Calculated properties

## Ce2(CN2)NCl (space group Cmmm, No. 65)
r2SCAN shifted to the HSE06 gap results
calculated absorption threshold measured from the band-gap energy: 0.11 eV
E_onset (direct absorption, α = 10/μm): 2.25 eV
direct optical absorption coefficient α at λ = 589 nm: 0.00 per μm
limiting efficiency of a 0.5-micrometre-thick solar cell based on the direct absorption spectrum: 18.2 %

## LiLaPaN3 (space group Cmcm, No. 63)
r2SCAN shifted to the HSE06 gap results
calculated absorption threshold measured from the band-gap energy: 0.50 eV
E_onset (direct absorption, α = 10/μm): 3.31 eV
direct optical absorption coefficient α at λ = 589 nm: 0.00 per μm
limiting efficiency of a 0.5-micrometre-thick solar cell based on the direct absorption spectrum: 7.7 %

## Rh2TeO6 (space group P42/mnm)
r2SCAN shifted to the HSE06 gap results
calculated absorption threshold measured from the band-gap energy: 0.33 eV
E_onset (direct absorption, α = 10/μm): 2.95 eV
direct optical absorption coefficient α at λ = 589 nm: 1.4 per μm
limiting efficiency of a 0.5-micrometre-thick solar cell based on the direct absorption spectrum: 18.5 %

## Ba2MnS3 (space group Cmcm, No. 63)
r2SCAN+rVV10 shifted to the HSE06 gap results
calculated absorption threshold measured from the band-gap energy: 0.54 eV
E_onset (direct absorption, α = 10/μm): 3.40 eV
direct optical absorption coefficient α at λ = 589 nm: 0.00 per μm
limiting efficiency of a 0.5-micrometre-thick solar cell based on the direct absorption spectrum: 2.7 %

## PtSiP (space group P21, No. 4)
r2SCAN shifted to the HSE06 gap results
calculated absorption threshold measured from the band-gap energy: 0.54 eV
E_onset (direct absorption, α = 10/μm): 1.47 eV
direct optical absorption coefficient α at λ = 589 nm: 26 per μm
limiting efficiency of a 0.5-micrometre-thick solar cell based on the direct absorption spectrum: 10.2 %

## Ba5SiBi2 (space group Pnma)
r2SCAN shifted to the HSE06 gap+SOC results
calculated absorption threshold measured from the band-gap energy: 0.10 eV
E_onset (direct absorption, α = 10/μm): 1.18 eV
direct optical absorption coefficient α at λ = 589 nm: 42 per μm
limiting efficiency of a 0.5-micrometre-thick solar cell based on the direct absorption spectrum: 19.1 %

## MnCrV4O12 (space group P1, No. 1)
r2SCAN+U shifted to the HSE06 gap results
calculated absorption threshold measured from the band-gap energy: 0.07 eV
E_onset (direct absorption, α = 10/μm): 2.55 eV
direct optical absorption coefficient α at λ = 589 nm: 2.1 per μm
limiting efficiency of a 0.5-micrometre-thick solar cell based on the direct absorption spectrum: 28.7 %

## Sr3BiAs (space group Pmmn, No. 59)
r2SCAN shifted to the HSE06 gap+SOC results
calculated absorption threshold measured from the band-gap energy: 0.27 eV
E_onset (direct absorption, α = 10/μm): 1.66 eV
direct optical absorption coefficient α at λ = 589 nm: 23 per μm
limiting efficiency of a 0.5-micrometre-thick solar cell based on the direct absorption spectrum: 24.1 %

## marcasite-type FeP2 (space group Pnnm)
r2SCAN shifted to the HSE06 gap results
calculated absorption threshold measured from the band-gap energy: 0.49 eV
E_onset (direct absorption, α = 10/μm): 2.54 eV
direct optical absorption coefficient α at λ = 589 nm: 2.7 per μm
limiting efficiency of a 0.5-micrometre-thick solar cell based on the direct absorption spectrum: 15.2 %

## TlCuRhBr6 (space group C2, No. 5)
r2SCAN+rVV10 shifted to the HSE06 gap results
calculated absorption threshold measured from the band-gap energy: 0.04 eV
E_onset (direct absorption, α = 10/μm): 1.47 eV
direct optical absorption coefficient α at λ = 589 nm: 8.5 per μm
limiting efficiency of a 0.5-micrometre-thick solar cell based on the direct absorption spectrum: 31.7 %

## SrP2 (space group P21/c)
r2SCAN shifted to the HSE06 gap results
calculated absorption threshold measured from the band-gap energy: 0.46 eV
E_onset (direct absorption, α = 10/μm): 2.23 eV
direct optical absorption coefficient α at λ = 589 nm: 4.6 per μm
limiting efficiency of a 0.5-micrometre-thick solar cell based on the direct absorption spectrum: 19.2 %

## La3NSe3 (space group P21/c, No. 14)
r2SCAN+rVV10 shifted to the HSE06 gap results
calculated absorption threshold measured from the band-gap energy: 0.43 eV
E_onset (direct absorption, α = 10/μm): 3.18 eV
direct optical absorption coefficient α at λ = 589 nm: 0.00 per μm
limiting efficiency of a 0.5-micrometre-thick solar cell based on the direct absorption spectrum: 11.3 %